Computed values

Crystal; Space group; Functional; Result
Lu2Zr3O9; P1, no. 1; r2SCAN meta-GGA; unit cell volume (Z = 2) 343.8 Å³
Ti3V2Ru2; R-3m, no. 166; r2SCAN meta-GGA; "conventional cell volume (hexagonal axes) 304.5 Å³; number of formula units Z 3"
Sr2NiRhO6; I4/m; r2SCAN+U; unit cell volume (Z = 2) 240.0 Å³
In4P3As; Amm2, no. 38; DFT (PBEsol); "unit cell volume 417.2 Å³; number of formula units Z 2"